We ran r2SCAN on Ga5Cu2Ca (#71) and found that its unscreened free-electron (Drude) plasma energy is 5.66 eV, its minimum unscreened plasma energy over polarizations is 4.92 eV, its lowest-energy plasmon is 13.86 eV, its −ε′/ε″ (633 nm) is 0.26, its solar absorptance αs (opaque) is 31 % and its luminous transmittance of a 10 nm thick film is 12 %.
We ran r2SCAN on the (010) surface of Y5Ge6 (Cmmm) (ending in half a plane of Y over Ge) and found that its shift of the outer Y atoms toward the vacuum, relative to the slab midplane is -0.52 Å.
When Gd6IrO12 (R-3) is calculated with r2SCAN and PBEsol+U, the high-frequency relative permittivity is 6.60, the ionic contribution to the dielectric constant is 14.9, the refractive index is 2.57, the double refraction is 0.069, the optical reflectivity at photon energies below Eg is 0.193 and the electronic polarizability volume is 41.5 Å³ per formula unit.
When PtCaP2O7 (#74) is calculated with r2SCAN, the electron effective mass m* is 4.20 m_e.
We ran HSE06 on Cu2AgNi (#119) and found that its lowest zone-centre optic mode frequency (negative when imaginary) is 122.1 cm⁻¹.
We ran PBEsol+DMFT on Ti3Cu4 (I4/mmm) (-2.4% uniaxial strain along [001], other dimensions held) and found that its computed band gap is 0.00 eV.
When Ga2SrAs2 (P2/m) is measured, the density is 5.175 g/cm³ (monoclinic, 200 K, X-ray density). We ran r2SCAN on Ga2SrAs2 (#10) and found that its E above hull is 0.0 meV per atom, its atomization energy per atom is 3.43 eV/atom and its density is 5.13 g/cc.
We ran r2SCAN+U shifted to the HSE06 gap on TiCrYO5 (#55) and found that its direct-transition absorption onset at α = 1 × 10⁴ cm⁻¹ is 4.21 eV, its computed absorption edge offset above Eg is 0.21 eV, its direct-transition absorption onset at α = 10 × 10⁴ cm⁻¹ is 4.51 eV, its direct absorption coefficient at 589 nm is 0.00 per μm and its limiting efficiency of a 0.5-micrometre-thick solar cell based on the direct absorption spectrum is 0.0 %.
When Pd8Al21 (I41/a) is calculated with r2SCAN (remark: metallic, and in good metals electrons carry most of the heat), the ratio of bulk modulus to shear modulus is 2.14, the compressional wave velocity is 6.24 km/s, the transverse acoustic velocity is 3.35 km/s, the average sound speed v_avg is 3.74 km/s, the Debye temperature is 447 K and the minimum lattice thermal conductivity is 1.2 W/(m K).
When GaNaSbH (#186) is calculated with SevenNet-l3i5 (machine-learned potential), the lowest zone-centre optic mode frequency (negative when imaginary) is 26.84 cm⁻¹.
We ran r2SCAN+U shifted to the HSE06 gap on AcCrMoO6 (P312) and found that its direct-transition absorption onset at α = 1 × 10⁴ cm⁻¹ is 2.94 eV, its computed absorption edge offset above Eg is 0.37 eV, its direct-transition absorption onset at α = 10 × 10⁴ cm⁻¹ is 3.17 eV, its direct absorption coefficient at 589 nm is 0.00 per μm and its limiting efficiency of a 0.5-micrometre-thick solar cell based on the direct absorption spectrum is 4.7 %.
We ran r2SCAN on Cu2BaF8 (#82) and found that its E above hull is 63 meV per atom, its atomization energy per atom is 3.86 eV/atom and its density is 4.36 g/cc.
When zinc on the gallium site (site 4 of 5) in AlGa5NP5 (#6) (1 in 10) is calculated with r2SCAN, the unit-cell parameter a is 5.278 Å, the lattice parameter b is 3.712 Å, the c-axis lattice parameter is 11.35 Å, the mean dopant–neighbour distance over the 4 closest atoms is 2.338 Å and the relative variation of the volume per atom is -0.447 %.
When Ba(OH)Cl (Pnma) is calculated with HSE06, the computed band gap is 6.60 eV.
We ran r2SCAN+rVV10 on BiLa4SbS2 (#10) and found that its stiffness coefficient c44 is 55.3 GPa, its stiffness coefficient c55 is 54.8 GPa, its stiffness coefficient c66 is 41.3 GPa, its stiffness coefficient c15 is -24.5 GPa, its stiffness coefficient c25 is 22.5 GPa and its stiffness coefficient c35 is 1.9 GPa.
When RhIrBaO6 (#149) is calculated with LDA, the mean atomic volume is 14.2 Å³ per atom.
When the Mo-terminated Mo3Si(001)–Co(0001) interface is calculated with r2SCAN+rVV10 (remark: this method failed its lab check), the ideal work of separation is 3.87 J m-2, the Wad (capped at 2γ_metal) is 3.87 J m-2 and the wetting angle is 59 degrees.
When SrBiB2O6 (#15) is calculated with r2SCAN, the ε2^inter(0.5 eV) is 0.00, the ε2^inter(0.75 eV) is 0.00, the ε2^inter(1 eV) is 0.00, the ε2^inter(1.25 eV) is 0.65, the ε2^inter(1.5 eV) is 2.3 and the ε2^inter(2 eV) is 1.1.
When In2Li3 (#166) is calculated with r2SCAN, the unscreened free-electron (Drude) plasma energy is 5.47 eV, the minimum unscreened plasma energy over polarizations is 4.79 eV, the lowest-energy plasmon is 11.27 eV, the solar absorptance αs (opaque) is 44 %, the luminous transmittance of a 10 nm thick film is 21 % and the hyperbolic window width is 0.00 eV.
When barium tellurite (BaTeO3) (#62) is calculated with r2SCAN with spin–orbit coupling, the hole-band spin splitting is 0.00 meV, the spin-splitting parameter α of the valence band is 0.00 eV Å, the conduction-band spin splitting Δc is 0.00 meV and the spin-splitting parameter α of the conduction band is 0.00 eV Å.
We ran r2SCAN+rVV10 on Bi4AgRh3Ba2 (#115) and found that its number of 6s electrons per bismuth atom in filled states is 1.8, its centre of gravity of the occupied Bi 6s states with respect to the Fermi energy is -11.16 eV, its number of 6p electrons per bismuth atom in filled states is 3.6 and its centre of gravity of the occupied Bi 6p states with respect to the Fermi energy is -2.97 eV.
We ran r2SCAN+rVV10 shifted to the HSE06 gap on lead bromoiodide (PbIBr) (#62) and found that its direct-transition absorption onset at α = 1 × 10⁴ cm⁻¹ is 3.45 eV, its computed absorption edge offset above Eg is 0.19 eV, its direct-transition absorption onset at α = 10 × 10⁴ cm⁻¹ is 3.60 eV, its direct absorption coefficient at 589 nm is 0.00 per μm and its limiting efficiency of a 0.5-micrometre-thick solar cell based on the direct absorption spectrum is 1.4 %.
We ran r2SCAN on Au6MgY (#12) and found that its yttrium electric field gradient (Vzz) is 1.77 ×10²¹ V/m², its quadrupole asymmetry parameter for yttrium is 0.88, its magnesium electric field gradient (Vzz) is -0.39 ×10²¹ V/m², its quadrupole asymmetry parameter for magnesium is 0.49, its absolute value of the nuclear quadrupole coupling constant of magnesium is 1.87 MHz and its highest nuclear quadrupole resonance frequency of magnesium is 0.537 MHz.
We ran rev-vdW-DF2 on As2Se3 (P-3m1) (at 2 GPa) and found that its lowest zone-centre optic mode frequency (negative when imaginary) is 70.40 cm⁻¹.